Calculated properties

| formula | space group | system | experiment | theory | remark | result |
|---|---|---|---|---|---|---|
| (11$\bar{2}$0)-oriented RbS$_2$Sc surface | R$\bar{3}$m, No. 166 | t$_{film}$ = 9.5 Å | - | hybrid DFT (HSE06) | - | computed smallest direct gap 2.751 eV |
| magnesium indium selenide | R$\bar{3}$m, No. 166 | 300 K | - | r²SCAN+rVV10 | - | lattice thermal conductivity within one 100 nm grain (a) 5.7 W/(m K); lattice thermal conductivity within one 100 nm grain (b) 5.7 W/(m K); lattice thermal conductivity within one 100 nm grain (c) 0.70 W/(m K) |
| bixbyite indium sesquioxide | Ia$\bar{3}$, No. 206 | Ta in an interstitial position | - | r²SCAN with HSE06 band edges | further charges may be stable | unpaired electrons (charge +5) 0.00; unpaired electrons (charge +4) 1 |
| CsLiSbCl6 | P312 | - | - | r²SCAN+rVV10 | - | field gradient's asymmetry (Sb) 0.00; quadrupole coupling size (Sb) 4.90 MHz; highest NQR line (Sb) 1.47 MHz; field gradient Vzz (Cl) 17.1 ×10²¹ V/m²; field gradient's asymmetry (Cl) 0.16; quadrupole coupling size (Cl) 33.8 MHz |
| CdTe$_2$Zn | P$\bar{4}$m2, No. 115 | mobile holes (h⁺) | - | HSE06 with spin–orbit coupling | - | highest power factor over relaxation time (300 K) 5.5 ×10¹⁰ W/(m K² s); highest power factor over relaxation time (600 K) 16 ×10¹⁰ W/(m K² s); highest power factor over relaxation time (900 K) 30 ×10¹⁰ W/(m K² s) |
| AgPtSr$_4$ | P4/mmm, No. 123 | - | - | DFT (r2SCAN) | - | field gradient Vzz (Sr) -1.03 ×10²¹ V/m²; field gradient's asymmetry (Sr) 0.84; quadrupole coupling size (Sr) 7.60 MHz; highest NQR line (Sr) 1.19 MHz; field gradient Vzz (Ag) -1.13 ×10²¹ V/m²; field gradient's asymmetry (Ag) 0.00 |
| Ga$_2$NiRuY | I$\bar{4}$m2, No. 119 | - | - | DFT (r2SCAN) | metallic, and in good metals electrons carry most of the heat | bulk over shear modulus 2.75; longitudinal sound speed 4.90 km/s; transverse sound speed 2.43 km/s; mean sound speed 2.72 km/s; Debye temperature 315 K; minimum lattice thermal conductivity 0.82 W/(m K) |
| Cr$_{11}$K$_3$S$_{18}$ | C2/m, No. 12 | 300 K | - | DFT (r2SCAN) | - | lattice thermal conductivity 4.7 W/(m K); isotopically pure lattice thermal conductivity 4.7 W/(m K); lattice thermal conductivity in 100 nm grains 3.5 W/(m K); lattice thermal diffusivity 2.4 mm²/s; isochoric heat capacity 1.95 MJ/(m³ K); heat capacity weighted anharmonic linewidth percent of frequency 1.0 |
| non-crystalline Al$_{0.61}$Si$_{0.23}$Y$_{0.16}$O$_{1.615}$ | - | - | - | r²SCAN+rVV10 | a learned potential made the glass | electronic dielectric constant 2.77; static dielectric constant 8.35 |
| RhPt4 | I4/m | - | - | DFT (r2SCAN) | - | largest atomic moment 1.01 μB; magnetisation 0.37 T; size of the spin polarisation at Fermi level 6 %; lead of parallel spins over the best other order 46 meV per magnetic atom |
| Ga$_5$PtV$_6$ | Immm, No. 71 | - | - | DFT (r2SCAN) | - | electrons per atom (filled shells, Ga 4p) 2.5; band centre from the Fermi level (filled shells, Ga 4p) -3.87 eV |
| NbMo3S4Se4 | Cm | sheet, 1 layer | - | r²SCAN+D3(BJ) | - | cleavage energy 0.47 J/m² |
| K2TiSi3O9 | R3 | - | - | r²SCAN with spin–orbit coupling | - | valence spin splitting 0.00 meV; conduction spin splitting 19 meV; conduction spin splitting coefficient α 0.12 eV Å |
| Ga$_2$Ni$_5$Pt$_2$ | C2/m, No. 12 | - | - | PET-OMat-S (machine-learned potential) | - | formation energy -0.28 eV per atom |
| CHf$_2$InTi | P4/mmm, No. 123 | - | - | DFT (r2SCAN) | metallic, and in good metals electrons carry most of the heat | bulk over shear modulus 1.75; longitudinal sound speed 5.08 km/s; transverse sound speed 2.89 km/s; mean sound speed 3.21 km/s; Debye temperature 370 K; minimum lattice thermal conductivity 0.90 W/(m K) |
| NbSn$_3$Te$_5$ | P3, No. 143 | - | - | r²SCAN+rVV10 | - | density 6.35 g/cm³; energy above competing phases 42 meV/atom; cohesive energy 3.63 eV/atom; states at Fermi level 0.27 per eV per atom |
| CuGa$_2$Ni$_3$Zr$_2$ | P3m1, No. 156 | - | - | hybrid DFT (HSE06) | - | density of states within about 0.2 eV of the Fermi level 0.306 states/eV per atom |
| FeGe$_2$Mn | P4/mmm, No. 123 | P4/mmm ordered phase, 33% dissimilar pairs | - | DFT-PBEsol | - | volume 11.8 Å³ per atom |
| B$_4$O$_8$Po | C2/c, No. 15 | - | - | hybrid DFT (HSE06) | - | computed band gap 5.42 eV |
| LaSbTeY | R3m, No. 160 | - | - | r²SCAN+rVV10 | - | states at Fermi level with spin-orbit coupling 0.42 per eV per atom |
| C$_4$H$_2$Cl$_2$O$_3$ | P$\bar{1}$, No. 2 | - | - | r²SCAN+rVV10 | - | volume 12.9 Å³ per atom |
| Fe$_5$Zn$_3$ | Pmm2, No. 25 | - | - | DFT (r2SCAN) | - | resistivity times mean free path along worst axis 14.2 ×10⁻¹⁶ Ω m²; spin polarisation of current 86 % |
| CoFe$_6$ | C2/m, No. 12 | - | - | DFT (r2SCAN) | - | site moments (Co) 1.90 μB |
| Ta2RuN3 | P-6 | - | - | DFT (r2SCAN) | - | density 12.33 g/cm³; mean distance to the nearest neighbour 2.054 Å; lattice constant a 5.153 Å; lattice constant c 2.959 Å; mean distance from the Ru site to its 6 nearest neighbours 2.211 Å |
| PdS$_5$V$_2$ | C2/m, No. 12 | - | - | DFT (r2SCAN) | - | log moment slope with log volume 3.34; hydrostatic bulk modulus 47.0 GPa |
| Si(001) contacted by ReSi, with interfacial Mg | - | - | - | r²SCAN with HSE06 band edges | this method failed its lab check | electron barrier 0.56 eV; hole barrier 0.56 eV |
| LaNi$_4$Sn$_2$ | I4/mcm, No. 140 | - | - | DFT (r2SCAN) | - | states at the Fermi level 0.56 per eV per atom |
| CuNiPdPt | P4mm, No. 99 | - | - | DFT (r2SCAN) | - | quadrupole coupling size (Pd) 32.4 MHz; highest NQR line (Pd) 9.72 MHz; field gradient Vzz (Cu) -0.55 ×10²¹ V/m²; field gradient's asymmetry (Cu) 0.00; quadrupole coupling size (Cu) 2.95 MHz; highest NQR line (Cu) 1.47 MHz |
| Al$_3$Co$_2$Y | Imma, No. 74 | - | - | DFT (r2SCAN) | - | field gradient Vzz (Y) 9.79 ×10²¹ V/m²; field gradient's asymmetry (Y) 0.21; field gradient Vzz (Co) -6.21 ×10²¹ V/m²; field gradient's asymmetry (Co) 0.41; quadrupole coupling size (Co) 63.0 MHz; highest NQR line (Co) 13.3 MHz |
| Be$_2$GeP$_4$Sn | I$\bar{4}$, No. 82 | - | - | DFT (r2SCAN) | - | volume 18.7 Å³ per atom |
| NaClO3 | P213 | - | C44 11.56 GPa (single crystal) | r²SCAN+rVV10 | - | elastic constant C33 66.1 GPa; elastic constant C44 13.4 GPa; elastic constant C66 13.4 GPa |
| SiTi$_2$ | I4/mcm, No. 140 | - | - | DFT (r2SCAN) | - | energy given off on taking up solid Al 1.05 eV per Al atom; mass that the first step takes up as Al 3.3 % |